* orthorhombic As3 Ba3 Ga1 in Pnma: HSEsol unit-cell volume 1783 Å³, number of atoms in the cell 56
* Ti4MoCu3 in P4/mmm: EAM (force field) volume of the unit cell 121.9 Å³, number of atoms in the cell 8
* monoclinic K1 Na1 Nb2 Te4 in P21/m: r²SCAN+rVV10 conventional cell volume 425.1 Å³, number of formula units Z 2
* hexagonal Cr1 Ge1 N2 in P63/mmc: r²SCAN volume of the conventional unit cell (Z = 2) 80.82 Å³
* monoclinic Fe1 Ni4 Pd2 Pt1 in Pm: GGA-PBEsol (remark: doubtful: it relaxed to a cell whose proportions differ from the given one's by over 8%) cell volume 294.9 Å³, number of atoms in the cell 24, volume per atom 12.29 Å³
* monoclinic C2 O6 Pb1 in P21/c: r²SCAN volume of the unit cell (Z = 2) 216.5 Å³
* Pt3Cd in Pm-3m: MACE-MPA-0 (machine-learned potential) volume of the unit cell (4 atoms) 65.89 Å³
* hexagonal Cu1 In2 Ni3 in P-6m2: MACE-MPA-0 (machine-learned potential) volume of the unit cell 97.71 Å³, number of atoms in the cell 6
* monoclinic Co7 Ti2 in C2/m: GGA-PBEsol (remark: doubtful: it relaxed to a cell whose proportions differ from the given one's by over 8%) unit cell volume 206.0 Å³, number of formula units Z 2
* hexagonal Al3 Co1 Hf3 Rh2 in P-62m: GGA-PBEsol unit-cell volume (9 atoms) 145.4 Å³, volume per atom 16.15 Å³
* AuRhS2 in P2/c: MACE-MPA-0 (machine-learned potential) cell volume V (8 atoms) 152.8 Å³
* orthorhombic O2 Ti1 in Pnma: Buckingham (force field) cell volume V 205.2 Å³, number of formula units Z 4
* orthorhombic Mo1 W1 in Imma: r²SCAN conventional cell volume 126.2 Å³, number of formula units Z 4
* Li4BaSb2 in R-3m: PET-MAD-S 1.6 (machine-learned potential) unit cell volume (hexagonal axes) 520.2 Å³, number of formula units Z 3, volume per atom 24.77 Å³
* tetragonal Al1 Ga1 P2 in P-4m2: GFN1-xTB (tight binding) cell volume 175.7 Å³, number of formula units Z 2
* monoclinic Ge3 Nb2 Si3 Ti1 in C2: SOGGA11 volume of the conventional unit cell (Z = 2) 285.3 Å³, volume per atom 15.85 Å³